Computed values

Q: What does r2SCAN with HSE06 band edges give for Ni on Be's site in BaBe2Si2O7 [Pmn21]?
A: The zero-phonon energy for hole capture at a centre of charge -1 is 5.02 eV, the Franck–Condon relaxation energy on hole trapping by the -1 charge state is 1.65 eV, the mean phonon energy ħω for hole capture at q = -1 is 65 meV, the lower bound to the Huang-Rhys S factor for hole capture at a centre in charge state -1 is 25.4 and the E_em (radiative h⁺ capture, initial charge -1) is 3.37 eV.

Q: What does r2SCAN meta-GGA give for tetragonal AlRu2P [#123]?
A: The density of states at the Fermi energy is 0.16 per eV per atom.

Task: estimate the MS2 result for hexagonal TlY2CsSe4 [#187] (remark: doubtful: it includes the strain energy of another functional's geometry).
Answer: E_form -1.66 eV per atom

Q: What does r2SCAN+rVV10 give for orthorhombic InLiRb2As2 [#72]?
A: The energy above the hull (EAH) is 13 meV per atom, the cohesive energy of the solid is 2.70 eV per atom and the crystal density is 4.30 g/cc.

Q: What does HSE06 hybrid DFT give for Ag3Tl2BiO6 [C2/m] (+1.6% biaxial strain in the (100) plane)?
A: The a-axis lattice constant is 6.018 Å, the lattice parameter b is 10.68 Å, the c is 6.775 Å, the crystal density is 8.404 g/cc, the average nearest-neighbor distance is 2.138 Å and the smallest first-neighbour distance of thallium is 2.266 Å.

Task: estimate the DFT (PBEsol) result for a K dopant on a Sr site in hexagonal Pd6SrSb4 [#187] (1/6 substitution).
Answer: a-axis lattice constant 7.623 Å, c 4.234 Å, mean dopant–neighbour distance over the 12 closest atoms 3.383 Å and atomic volume change ΔΩ/Ω_0 -0.009 %

Task: estimate the r2SCAN+SOC result for hexagonal FeY6Te2 [#189].
Answer: μ_orb of Fe (spins ∥ a) 0.046 Bohr magnetons

Task: estimate the r2SCAN+rVV10 result for C16H15Br3S2 [P-1].
Answer: calculated energy gap 2.79 eV

Task: estimate the LAK result for CaFeSi2O6 [C2/c].
Answer: spin magnetic moment of Fe 3.49 Bohr magnetons

Task: estimate the r2SCAN+SOC result for Nb2MoAu2 [I4/mmm].
Answer: cell volume per atom 17.1 Å3/atom

Task: estimate the r2SCAN with HSE06 band edges result for N on S's site in Ca5SeS4 [C2/m] (site 4i at 0.2 0 0.3, in the growth that favours it most).
Answer: defect formation energy of the +2 charge state for E_F at the valence band edge 0.79 eV, defect formation energy of the +1 charge state for E_F at the valence band edge 1.49 eV, defect formation energy of the 0 charge state for E_F at the valence band edge 1.79 eV and defect formation energy of the -1 charge state for E_F at the valence band edge 2.96 eV

Task: estimate the r2SCAN+rVV10 with HSE06 band edges result for ZnSb2O6(100) (P4_2/mnm) with an InSb(100) (F-43m) overlayer.
Answer: VBM of the film relative to the substrate 2.55 eV and CBM of the film relative to the substrate -0.17 eV

Q: What does r2SCAN meta-GGA give for monoclinic PbPdSiP4O14 [#11]?
A: The silicon 3p occupation number per atom is 1.0, the barycentre of the filled part of the Si 3p band referenced to the valence band edge E_v is -8.09 eV, the phosphorus 3p occupation number per atom is 1.1, the barycentre of the filled part of the P 3p band referenced to the valence band edge E_v is -6.59 eV, the oxygen 2p occupation number per atom is 5.0 and the barycentre of the filled part of the O 2p band referenced to the valence band edge E_v is -4.07 eV.

Task: estimate the MACE-MPA-0 (machine-learned potential) result for neutral antisite Se on the S sublattice (site 2 of 4) in triclinic ordered PbS0.75Se0.25 [#2] (32-atom host supercell, chemical potentials taken from the elemental phases).
Answer: formation enthalpy -0.05 eV

Q: What does r2SCAN meta-GGA give for triclinic IrRhSe6 [#2]?
A: The R at λ = 450 nm is 47 %, the R at λ = 550 nm is 48 %, the R at λ = 633 nm is 49 % and the R at λ = 650 nm is 49 %.

Q: What does r2SCAN+rVV10 give for monoclinic YNdBr5 [#11] (remark: 4f levels left out)?
A: The energy above the hull (EAH) is 0.0 meV per atom, the crystal density is 5.07 g/cc and the net magnetisation without the 4f contribution is 0.00 μB per formula unit.

Task: estimate the r2SCANh result for La2Tc3O9 [P-3c1].
Answer: max. atomic moment 1.63 Bohr magnetons, J_s 0.00 T and FM stabilisation energy against the most favourable competing order -282 meV per magnetic atom

Q: What does HSE06 hybrid DFT give for orthorhombic ordered In0.5Al0.5Cl2 [#62]?
A: The calculated minimum direct band gap is 4.90 eV and the calculated E_g (with SOC) is 4.80 eV.

Q: What does r2SCAN+U give for BiCrSbO6 [P42nm]?
A: The Cr–O nearest-neighbor distance is 1.98 Å, the Sb–O nearest-neighbor distance is 1.99 Å and the Bi–O nearest-neighbor distance is 2.19 Å.

Task: estimate the r2SCAN+U result for Ni10Ge3O16 [R-3m] (remark: the magnetic order is undecided).
Answer: magnetic moment per atom 0.28 μB/atom

Task: estimate the EAM (force field) result for cubic CuPt7 [#225].
Answer: lowest optical-branch frequency at the BZ center (negative for an imaginary mode) 71.13 1/cm

Task: estimate the r2SCAN+rVV10 result for monoclinic HgMg5Br12 [#12].
Answer: mercury 5d occupation number per atom 10, barycentre of the filled part of the Hg 5d band referenced to the valence band edge E_v -5.46 eV, bromine 4p occupation number per atom 5.7 and barycentre of the filled part of the Br 4p band referenced to the valence band edge E_v -1.68 eV

Task: estimate the r2SCAN meta-GGA result for tetragonal Ga5RuU [#123].
Answer: product of resistivity and electron mean free path along the least favourable axis 31.5 ×10⁻¹⁶ Ω m²

Task: estimate the r2SCAN+U result for monoclinic MnBO3 [#15].
Answer: max. atomic moment 3.42 Bohr magnetons, J_s 1.02 T and FM stabilisation energy against the most favourable competing order 8.5 meV per magnetic atom

Task: estimate the r2SCAN+rVV10 result for monoclinic PuRb2I4Br2 [#12].
Answer: Pu–Br nearest-neighbor distance 2.74 Å, Pu–I nearest-neighbor distance 2.99 Å and Rb–Br nearest-neighbor distance 3.45 Å

Task: estimate the r2SCAN meta-GGA result for hexagonal PtTi6Te2 [#189].
Answer: Bader partial charge averaged over Ti sites 1.06 e, Bader partial charge averaged over Pt sites -2.72 e and Bader partial charge averaged over Te sites -1.82 e

Task: estimate the r2SCAN+rVV10 result for a Mo0.5W0.5S2/HfSe2 van der Waals heterostructure.
Answer: interface binding energy 15.61 meV Å⁻², interlayer separation 3.434 Å and interface dipole -0.008 eV

Q: What does DFT (PBEsol) give for orthorhombic RuPdCaSiGe [#20]?
A: The E_form is -0.73 eV per atom.

Q: What does rev-vdW-DF2 give for tetragonal Sr2OPo [#129]?
A: The conduction-band effective mass is 0.33 m_0.

Task: estimate the r2SCAN meta-GGA result for CuAg8 [P-31m].
Answer: absorption cross section per unit volume of a small sphere in water from 400 to 700 nm 50 μm²/μm³ and absorption cross section per unit volume of a small sphere in water from 700 to 1350 nm 0.37 μm²/μm³

Task: estimate the DFT-LDA result for tetragonal Mo4W5Ta [#123] ((001) biaxial strain, ε = +3%).
Answer: calculated energy gap 0.00 eV

Task: estimate the r2SCAN meta-GGA result for hexagonal In3Co2Ta3 [#189].
Answer: lowest optical-branch frequency at the BZ center (negative for an imaginary mode) 79.84 1/cm